According to r2SCAN+rVV10, AgHBr (Fmmm) has a me* of 0.96 m_0. According to r2SCAN+U, DyFe2PaO8 (I-4m2) has a me* of 2.90 m_0. According to r2SCAN, Ba2CaWN4 (Pmmn) has a me* of 0.81 m_0. According to r2SCAN, AgIrF6 (R-3) has a me* of 10.00 m_0. At the rVV10 level, C10HgMn2O10 (P-1) (1.5 GPa) (remark: doubtful) shows a me* of 3.31 m_0. At the r2SCAN level, Lu2WO6 (P2_12_12_1) shows a me* of 13.00 m_0. At the HLE16 level, ZnHgS2 (P21/m) shows a me* of 0.32 m_0. According to WC, MgCdNb2S7 (C2) (remark: doubtful: the gap is so narrow that the bands may be inverted) has a me* of 0.33 m_0. At the r2SCAN level, Zn2SnO4 (Cmmm) shows a me* of 0.21 m_0. Experiment gives Zn2SnO4 (Fd-3m) an electron mass of 0.23 m_e. At the LDA level, VPb2I6 (C2/m) shows a me* of 1.19 m_0. According to r2SCAN+D3(BJ), C10H10Br2N2 (P-1) has a me* of 2.07 m_0. At the r2SCAN+rVV10 level, NaRhTe2 (P-3m1) shows a me* of 0.27 m_0. According to PBEsol, ordered Mg2NCl0.5I0.5 (R-3m) has a me* of 0.19 m_0. At the WC level, ordered Mg0.5Zn0.5CN2 (R-3m) shows a me* of 0.85 m_0. At the r2SCAN level, Pm2O2(CO3) (Cmcm) shows a me* of 1.00 m_0. According to HISS, CdGaAlSeS2Te (P1) has a me* of 0.23 m_0. According to r2SCAN, SrAg2ZnF8 (P-1) has a me* of 11.00 m_0. At the WC level, an atomically thin sheet of bismuth oxyiodide (biaxial in-plane strain ε = +2.25%) shows a me* of 0.17 m_0. At the HSE06 level, Ba3Mg4Zn2Sb6 (P31m) (under uniaxial strain of -2.4% in the [11-20] direction) shows a me* of 0.30 m_0. At the r2SCAN+rVV10 level, CH6CaN2O10Re2 (P-1) shows a me* of 19.00 m_0. According to r2SCAN, SrPbZn2O2S2 (P3m1) has a me* of 0.33 m_0. According to HSE06, BeGaAlSe4 (I-4) has a me* of 0.21 m_0. According to r2SCAN+D3(BJ), Sc2YAl2N5 (R3m) has a me* of 0.33 m_0. According to r2SCAN, TlAgSrF6 (P4_2nm) has a me* of 0.65 m_0. According to LDA, TiSi2O6 (C2) (remark: doubtful) has a me* of 6.92 m_0. According to r2SCAN+U, Cu5Mn2(PO4)4(OH)2 (P-1) has a me* of 29.00 m_0. At the PBEsol level, Sn2TeSeO10 (C2) shows a me* of 0.45 m_0. According to GLLB-SC, In2CS (I-42d) has a me* of 0.10 m_0. According to SOGGA11, C6H6Br2As2O (P-1) (remark: doubtful) has a me* of 2.16 m_0. According to r2SCAN, Ga3AlBAs5 (R3m) (remark: doubtful: the gap is so narrow that the bands may be inverted) has a me* of 0.09 m_0. At the HSE06+D3(BJ) level, C6H2Br2N2O (P212121) (at 4 GPa) shows a me* of 2.88 m_0. According to r2SCAN, VRuBi (F-43m) has a me* of 0.57 m_0.